{"compound": "VTbB4", "space_group": "Cmmm", "method": "r2SCAN meta-GGA", "volume of the unit cell (Z = 4) [Å³]": 241.7}
{"compound": "half-Heusler CuMgSb", "method": "PET-OMat-S (machine-learned potential)", "cell volume V (12 atoms) [Å³]": 242.2}
{"compound": "AgIO3 (silver iodate)", "space_group": "Pca2_1", "method": "rVV10", "cell volume [Å³]": 632.4, "number of formula units Z": 8}
{"compound": "PtAg4Se3", "space_group": "P-1", "method": "r2SCAN+rVV10", "unit cell volume [Å³]": 315.2, "number of atoms in the cell": 16}